Simulation summary

compound & symmetry & case & theory & cleavage energy E$_{cl}$ [J/m^2] \\
\hline
Ta$_{3}$Te$_{2}$ & I4/mmm & two-dimensional structure, 1 layer & rVV10 & 0.57 \\
ordered GaTe$_{0.25}$Se$_{0.25}$S$_{0.5}$ & No. 6 & 2D form, 2 layers & rVV10 & 0.31 \\